{"compound": "cobalt fluoride (CoF4)", "space_group": "R-3", "method": "r²SCAN+U", "magnetic moment [μB per atom]": 0.0}
{"compound": "lithium palladium hydride (LiPd3H2)", "space_group": "Pmm2", "method": "r²SCAN", "formation energy from the elements [eV/atom]": -0.2}
{"compound": "Au2RbPS4", "space_group": "I222", "method": "r²SCAN+rVV10", "cell volume per atom [A^3/atom]": 25}
{"compound": "Hf", "space_group": "Fm-3m", "method": "GGA-PBE", "density of states N(E) averaged over approximately EF ± 0.2 eV [states/eV per atom]": 1.494, "mean magnitude of the group velocity on the Fermi surface [10⁵ m/s]": 4.455}
{"compound": "ZnBe2Br6", "space_group": "Pmm2", "method": "r²SCAN+rVV10", "remark": "without LO-TO splitting", "highest Γ-point phonon frequency [cm-1]": 559}
{"compound": "Fe-Co-Mn compound Fe2CoMn", "space_group": "P2/m", "method": "PET-OMat-S (machine-learned potential)", "cell volume per atom [A^3/atom]": 11}
{"compound": "fcc Ca", "space_group": "Fm-3m", "observed": "bulk modulus = 18.4 GPa (fcc)", "method": "GGA-PBEsol", "bulk modulus B [GPa]": 18}
{"compound": "PbCu2SiS4", "space_group": "P3121", "observed": "PbCu2SiS4 (α, trigonal): density = 5.0664 g/cm³ (calculated from X-ray cell)", "method": "r²SCAN+rVV10", "mass density [g/cc]": 5.16, "energy relative to the most stable decomposition products [meV/atom]": 14, "cohesive energy per atom [eV/atom]": 4.13}